Formula	Space group	Functional	Proportion of Rashba-type spin texture at the CB edge calculated with HSE06 [%]	Valley splitting at the valence band maximum (HSE06) [meV]	Eg^dir − Eg (HSE06+SOC) [eV]
Sb2SiTe4	R-3m	HSE06 with spin-orbit coupling	0.00	0.000	0.00